Simulation summary

* Au5PdK3 in No. 164: r2SCAN meta-GGA width of the hyperbolic range of photon energy 0.00 eV, chroma C* 3, lightness L* 73, redness a* 2, yellowness b* -2, least plasma energy over polarisations 3.13 eV